First-principles data

According to r2SCAN shifted to the HSE06 gap, U₂LiKS₅ (space group I4/mcm) has a real part of the refractive index at 589 nm with the electric field perpendicular to c of 2.92 and a refractive index n in the crystallographic c direction at λ = 589 nm of 2.49.
At the HSE level, SnZnSbP (space group Cc) shows a calculated band-gap energy of 0.93 eV.
According to r2SCAN with HSE06 band edges, Zn vacancy in ZnSb2O4 (space group P42/mbc) has a (1-/2-) double acceptor level above the valence band of 1.17 eV and a (1-/2-) double acceptor level below the conduction band of 2.45 eV.
At the r²SCAN level, ZnPt₅Mn₂ (space group Pbam) shows a resistivity × MFP, worst axis of 21.1 ×10⁻¹⁶ Ω m² and a spin polarization of the current of 40 %.
According to PBEsol+DMFT, ZnIr₂Fe (space group P4/mmm) ((001) biaxial strain, ε∥ = +3%, ε⊥ = 0) has a maximum dynamically screened moment of a d shell in the paramagnetic state of 1.848 μ_B, a maximum equal-time d-shell moment of 2.406 μ_B and a quasi-particle mass in units of the bare band mass of 3.145.
According to HSEsol, CoTeI (space group C2/m) has a calculated band-gap energy of 0.90 eV.
According to r²SCAN, ilmenite-type ZnGeO₃ has a root-mean-square displacement of Zn along one axis at 0 K of 0.042 angstrom, a root-mean-square displacement of Ge along one axis at 0 K of 0.033 angstrom and a root-mean-square displacement of O along one axis at 0 K of 0.051 angstrom.
According to r²SCAN, Co2Pt7 (space group Fmmm) has a net spin moment of 0.72 Bohr magnetons per atom.
At the r²SCAN level, PtRh₅Ti₆ (space group Immm) shows a mean Ti Bader volume of 9.7 Å³, a mean Rh Bader volume of 19.6 Å³ and a mean Pt Bader volume of 21.9 Å³.
According to r²SCAN, Sn₂Ga₃Ni₅ (space group Cmcm) has a K0 of 146 GPa.
According to r2SCAN+rVV10, InPd₃Ba₂Sb₄ (space group P-4m2) has a reflectance at 450 nm of 41 %, a reflectance at 550 nm of 42 %, a reflectance at 633 nm of 44 % and a reflectance at 650 nm of 44 %.
According to r²SCAN, Cu₂UO₁₀P₂ (space group C2/m) has an E_hull of 0.0 meV atom⁻¹, a cohesive energy of the solid of 5.46 eV per atom, a density of 4.97 g cm⁻³ and a heat of formation with spin-orbit effects included of -2.241 eV per atom.